[r2SCAN] LaPd4Te2 [P42/mnm]: first-neighbor distance r(Pd–Te) = 2.70 angstrom, first-neighbor distance r(La–Te) = 3.23 angstrom
[HSE06] CaCr2O6 [C2/m]: calculated smallest direct band-gap energy Eg,dir = 2.80 eV
[r2SCAN] TiVCrMn [P4mm]: unscreened free-carrier plasma energy ħω_p = 4.35 eV, lowest bare plasma energy over all polarisations = 3.60 eV, lowest plasmon energy ħω_pl = 9.81 eV, solar absorptance at zero transmittance = 45 %, T_lum (film thickness 10 nm) = 25 %, spectral width of the hyperbolic regime = 0.00 eV
[r2SCAN] LaMg7Ni5 [Imm2]: spectral width of the hyperbolic regime = 0.00 eV, average interband ε₂ between 800 and 2500 nm = 45
[r2SCAN] (20-21) Zr2SnN surface [P63/mmc]: surface formation energy = 1.39 J/m^2
[r2SCAN] MgRh6Al5 [Immm]: second-order elastic constant C11 = 357 GPa, second-order elastic constant C12 = 119 GPa, second-order elastic constant C13 = 123 GPa, second-order elastic constant C22 = 357 GPa, second-order elastic constant C23 = 120 GPa, second-order elastic constant C33 = 358 GPa
[HSE06 with r2SCAN's spin-orbit shift] LaOI/InSe heterobilayer: calculated band gap Eg of InSe = 2.39 eV, calculated band gap Eg of LaOI = 4.50 eV
[r2SCAN+rVV10] rhombohedral RbYS2(0001) on hexagonal MoTe2(0001): W_sep = 0.215 J/m^2, closest atomic contact across the interface = 3.66 angstrom, dipole potential step across the interface = -2.15 eV